formula, space group, system, method, depth of empty surface states below the conduction band minimum [eV], mean in-plane tensile surface stress [N/m]
(100)-oriented CaCo₃P₄O₁₄ surface, P2₁/c, "top layer O (out of PO), then a half layer of Ca, P (out of PO) and O", r2SCAN+U, 0.13, 0.0
(210)-oriented antiperovskite BiCa₃N surface, Pm3̄m, "top layer a half layer of CaBi, then Ca₂N", r2SCAN meta-GGA, 0.15, 0.1
Ge2SiO6, C2/c, "(110) surface, ending in O over Ge", r2SCAN meta-GGA, 0.37, 1.1